DFT results

- Ca5SrS6 in C2/m, v(S) center, on the 8j site with fractional coordinates 0.24, 0.33, 0.75: r2SCAN with HSE06 band edges (remark: further charges may be stable) ZPL position for hole capture by a center of charge +1 1.74 eV, mean phonon energy E_ph for capture of a hole by the +1 charge state 28 meV
- Os2Cs2OF10 in P2/c: r2SCAN meta-GGA shortest Os–O bond length 1.85 Å, shortest Os–F bond length 1.90 Å, shortest Cs–F bond length 2.97 Å
- Ca2TaNbO7 in Cm: SevenNet-0 (machine-learned potential) atomic volume 16.6 Å3/atom
- MgSc in P4/nmm: r2SCAN meta-GGA number of interstitial electrons per formula unit 0.28
- La2Zn4Al3Ge in P-4m2: r2SCAN meta-GGA absolute value of the nuclear quadrupole coupling constant of germanium 41.3 MHz, position of the highest-frequency peak in the germanium NQR spectrum 6.89 MHz
- ordered CdTe0.8Se0.2 in P3m1: r2SCAN+rVV10 hole effective mass m_h* in the (001) plane 0.63 m_0
- Al6NiCo5 in Cmmm: r2SCAN meta-GGA Fermi-level density of states 0.23 per eV per atom
- Ba3SSe2 in Immm: GGA-PBEsol (remark: doubtful) average electron effective mass 0.41 m_0
- AlCo4Mn3 in I4/mmm, (114) surface, terminated by AlCo4Mn3 over AlCo4Mn3: r2SCAN meta-GGA surface energy σ 2.40 J/m²
- AuCoY3 in C2/m: r2SCAN meta-GGA max. atomic-sphere spin moment m_s 0.97 μB
- Ni2HfSi3 in I4/mmm, (112) surface, spin-unpolarized: r2SCAN meta-GGA surface energy σ 2.01 J/m²
- Mg30CuCaO32 in P4/mmm, absolute temperature 600 K: r2SCAN meta-GGA κ_ph ∥ a 12 W m⁻¹ K⁻¹, b-direction phonon thermal conductivity k_ph 12 W m⁻¹ K⁻¹, κ_lat (c axis) 13 W m⁻¹ K⁻¹
- VIrCaO6 in C2/c: r2SCAN meta-GGA shortest V–O bond length 1.80 Å, shortest Ir–O bond length 1.89 Å, shortest Ca–O bond length 2.35 Å
- TiWSi3C5 in P3m1: r2SCAN meta-GGA unit-cell edge length a 3.130 Å, lattice constant c 13.47 Å, density ρ 5.463 g/cm3, mean nearest-neighbour (NN) spacing 1.922 Å
- FeK2P2O7 in P-42_1m: HSE06 hybrid DFT highest Fe on-site moment magnitude within atom-centered spheres 3.39 μB
- MgAs2Te2Se2 in R-3m, temperature: 300, bands: hse06, carriers: electrons, doping: 19: r2SCAN's bands fitted to HSE06's (with spin-orbit coupling) band-gap energy of the bands employed, from HSE06 with spin-orbit coupling (SOC) 1.00 eV
- ordered Mg1.5Zn4.5Al in Immm: r2SCAN meta-GGA atomic volume 16.5 Å3/atom
- Ba2CaB2O6 in C2/m, Li(Ca) center: r2SCAN with HSE06 band edges (remark: further charges may be stable) ε(1−/0) − E_v 1.34 eV, E_c − ε(1−/0) 4.56 eV
- VCrO2Cl2 in Pmm2: r2SCAN+U+rVV10 absolute value of the nuclear quadrupole coupling constant of vanadium 8.24 MHz, position of the highest-frequency peak in the vanadium NQR spectrum 1.75 MHz
- Ni10LaCa in P6/mmm, double counting: fixed, kelvin: 600: PBEsol+DMFT at 600 K with a fixed double counting magnetic-ion character at the poorer band edge in DMFT, set to 0 if gapless or if a wide band determines the gap 0.00 %
- Nb3Sr2CsO10 in P4/mmm: DFT-LDA calculated widest band gap in the vicinity of the Fermi level 1.373 eV, calculated energy gap between occupied and unoccupied states 1.373 eV
- CdI2-type silicon(IV) sulfide, uniaxial strain ε = +1.5% along [11-20]: HSE06+D3(BJ) lowest q = 0 optical phonon frequency ν_opt (minus sign if imaginary) 248.1 cm⁻¹
- 69.1HfO2-27.8SiO2-3.1Al2O3 glass (mol%): r2SCAN+rVV10 (remark: a learned potential made the glass) density ρ 7.18 g/cm3
- NpCa2RbBr8 in P2/m: r2SCAN+rVV10 net spin moment 0.00 μ_B/atom
- GaZn2Mg3 in Cmmm: r2SCAN meta-GGA unscreened Drude plasma frequency ħω_p 8.86 eV, smallest principal Drude plasma energy ħω_p 8.57 eV, lowest plasmon energy ħω_pl 12.42 eV, −ε_1/ε_2 at 633 nm 2.6, solar-weighted absorptance of an optically thick sample 14 %, T_vis of a 10 nm film 25 %
- GaNiSc4 in P2_1/m: r2SCAN meta-GGA absolute value of the nuclear quadrupole coupling constant of gallium 14.2 MHz, position of the highest-frequency peak in the gallium NQR spectrum 7.33 MHz
- ZrMn3 in P1: r2SCAN meta-GGA Fermi-level density of states 0.79 per eV per atom
- Chevrel-phase Mo6PuSe8: r2SCAN meta-GGA Fermi-level density of states 0.49 per eV per atom
- rubidium thiobarbiturate in C2/m: r2SCAN meta-GGA lattice vibrational free energy at 50 K 164 meV per atom, lattice vibrational free energy at 100 K 162 meV per atom, lattice vibrational free energy at 200 K 153 meV per atom, lattice vibrational free energy at 298 K 139 meV per atom, lattice vibrational free energy at 600 K 74 meV per atom, lattice vibrational free energy at 1000 K -54 meV per atom
- Mg3SrCs4F12 in R-3m: r2SCAN shifted to the HSE06 gap n_o(589 nm) 1.49, real part of the refractive index for E ∥ c at 589 nm 1.48
- HfCoAl5 in P4/mmm: GGA-PBEsol K_0 121 GPa
- BeCd3Te4 in P-43m, (100) surface: the study of adsorption in HSE06 (starting from r2SCAN's structures) ΔE_O* (HSE06) 1.18 eV, ΔE_S* (HSE06) 0.61 eV, HSE06 adsorption energy of O relative to that of S 0.57 eV